Calculated properties

formula & symmetry & theory & result \\
\hline
trigonal Te & P3221 & PBEsol+D3(BJ) & conventional cell volume (3 atoms) 89.93 Å³ \\
HgCd$_{2}$Se$_{3}$ & Cc, #9 & PET-OMat-S (machine-learned potential) & cell volume V 725.1 Å³; number of formula units Z 4 \\
Ni$_{5}$Rh$_{6}$Ir & Cmmm, #65 & r2SCAN & cell volume V (Z = 2) 303.8 Å³ \\
LiBC & P$\bar{6}$m2, #187 & HSE06 & unit-cell volume 22.90 Å³; number of formula units Z 1 \\
BaCoF$_{4}$ & Cmc2$_{1}$, #36 & PBE+U & unit cell volume 373.4 Å³; number of atoms in the cell 24; volume per atom 15.56 Å³ \\
Ni$_{3}$Y$_{2}$S$_{2}$ & R$\bar{3}$m, #166 & MACE-MPA-0 (machine-learned potential) & volume of the unit cell (hexagonal axes) 367.7 Å³; number of formula units Z 3 \\
ScGeNbO$_{6}$ & P4$_{2}$nm, #102 & r2SCAN & unit cell volume (Z = 2) 197.8 Å³ \\
NdAc$_{3}$Fe$_{4}$O$_{12}$ & P4$_{2}$/mmc, #131 & r2SCAN+U & cell volume 498.8 Å³; number of formula units Z 2 \\
Bi$_{2}$Sn$_{3}$S$_{6}$ & C2/m, #12 & r2SCAN+rVV10 & unit cell volume (Z = 4) 1120 Å³; volume per atom 25.45 Å³ \\
SrCaSn & Pnma, #62 & PET-OMat-S (machine-learned potential) & unit cell volume 424.0 Å³; number of atoms in the cell 12; volume per atom 35.34 Å³ \\
Nb2V2Si3 & C2/m & HSE12s+SOC & conventional cell volume (Z = 2) 200.3 Å³ \\
YLuO3 & P3m1 & r2SCAN & unit cell volume (5 atoms) 65.81 Å³ \\